Computed values

compound & symmetry & case & method & remark & result \\
\hline
perovskite CaHfS3 & - & - & DFT (r2SCAN) & - & quadrupole coupling size (Hf) 352 MHz; highest NQR line (Hf) 71.6 MHz \\
trigonal FePdSbO6 & P-31c & at T = 300 K & r²SCAN+U & - & lattice thermal conductivity within one 100 nm grain (a) 8.3 W/(m K); lattice thermal conductivity within one 100 nm grain (b) 8.3 W/(m K); lattice thermal conductivity within one 100 nm grain (c) 6.8 W/(m K) \\
Hf2Nb2WC5 & R3m & B substituting for C (next to 3 Hf and 3 W), 1 in 20 & TM & - & density of states within about 0.4 eV of the Fermi level 0.284 states/eV per atom \\
tetragonal Ag8Al(100) & I4/mmm & 8.5 Å thin film & EAM (force field) & - & surface energy 1.09 J/m2 \\
tetragonal Ti5Ru4Zn & P4/mmm & neutral ruthenium-site vacancy (VRu) (site 2 of 2), relative to the pure elements, supercell of 40 atoms & WC & doubtful: it includes the strain energy of another functional's geometry & formation energy 3.24 eV \\
triclinic Li2Mn2F7 & P-1 & - & r²SCAN+U & - & formation energy -2.94 eV/atom \\
monoclinic K2IF7 & C2/c & - & DFT (r2SCAN) & - & energy above hull 0.0 meV/atom; cohesive energy 3.16 eV/atom; density 3.48 g/cm³; formation energy with spin-orbit coupling -2.238 eV/atom \\
Zr5AlPb3 & P63/mcm & (10-11) surface, ending in half a plane of Zr2Al over Pb & DFT (r2SCAN) & - & work function 3.79 eV \\
Sc2Rh5GaB2 & P4/mbm & holes & r²SCAN+SOC & The undoped crystal's own electrons and holes change the coefficient by 10 μV/K or more up to 10²¹ per cm³ at 300 K, up to 10²¹ at 600 K and up to 10²¹ at 900 K, and the second set's often at heavier doping and lower temperature too. Those values hang on the overlap, and on giving electrons and holes the same relaxation time. r2SCAN can close a real gap. HSE06 gives these bands no gap & Seebeck coefficient at 900 K (doping 1e+18 per cm³) 37 μV/K; Seebeck coefficient at 900 K (doping 1e+19 per cm³) 37 μV/K; Seebeck coefficient at 900 K (doping 1e+20 per cm³) 37 μV/K; Seebeck coefficient at 900 K (doping 1e+21 per cm³) 35 μV/K \\
cubic LiAlGe(110)/tetragonal CuGaS2(110) & - & - & r²SCAN+rVV10 with HSE06 band edges & - & valence offset (film less substrate) 1.05 eV; conduction offset (film less substrate) -0.806 eV \\
BaAlPbH & P3m1 & - & r²SCAN+rVV10 & - & energy above hull 0.0 meV/atom; cohesive energy 3.41 eV/atom; density 6.24 g/cm³; formation energy with spin-orbit coupling -0.565 eV/atom \\
triclinic VHBrCl6 & P1 & - & r²SCAN+rVV10 & - & field gradient Vzz (V) 12.1 ×10²¹ V/m²; field gradient's asymmetry (V) 0.09; quadrupole coupling size (V) 15.2 MHz; highest NQR line (V) 3.26 MHz; field gradient Vzz (H) 2.32 ×10²¹ V/m²; field gradient's asymmetry (H) 0.02 \\
orthorhombic BaCl2·H2O & Pnma & hole-type charge carriers & HSE06+SOC & - & Seebeck coefficient at 900 K (doping 1e+18 per cm³) 774 μV/K; Seebeck coefficient at 900 K (doping 1e+19 per cm³) 575 μV/K; Seebeck coefficient at 900 K (doping 1e+20 per cm³) 378 μV/K; Seebeck coefficient at 900 K (doping 1e+21 per cm³) 191 μV/K \\
cubic CaCeReH6 & F-43m & - & DFT (r2SCAN) & - & bulk over shear modulus 1.73; longitudinal sound speed 4.57 km/s; transverse sound speed 2.62 km/s; mean sound speed 2.91 km/s; Debye temperature 388 K; minimum lattice thermal conductivity 1.1 W/(m K) \\
tetragonal MnAu6Ge & I4/mmm & - & DFT (r2SCAN) & - & permittivity at 633 nm (ε1) -8.8; permittivity at 633 nm (ε2) 16 \\
hexagonal CsV3O6(TeO3)2 & P63 & - & hybrid DFT (HSE06) & - & calculated least direct gap 4.13 eV; calculated band gap with spin-orbit coupling 4.11 eV; calculated least direct gap with spin-orbit coupling 4.11 eV \\